| formula | functional | remark | result |
|---|---|---|---|
| ZrAl₃(001) [I4/mmm] on ThCl₄(001) [I4₁/amd] | r2SCAN+rVV10 | this method failed a lab check: work of separation | separation work 0.52 J m-2 |
| In(101) [I4/mmm] on HfH₂(101) [I4/mmm] | r2SCAN+rVV10 | - | separation work 1.85 J m-2; d_min (film–substrate) 2.77 angstrom; ΔΦ (film relative to the substrate) 0.180 eV |
| Cu(111) on Y₂O₃(110) (bixbyite structure) | r2SCAN+rVV10 | this method failed a lab check: a work of adhesion's change between two substrates | ideal work of separation (W_sep) 1.13 J m-2; Wad (capped at 2γ_metal) 1.13 J m-2; Young–Dupré contact angle 113 ° |
| BaSe(100) [Fm3̄m] on PbTe(100) [Fm3̄m], fit 2 | r2SCAN+rVV10 | - | separation work 0.411 J m-2; d_min (film–substrate) 3.00 angstrom; interface dipole Δ -0.754 eV |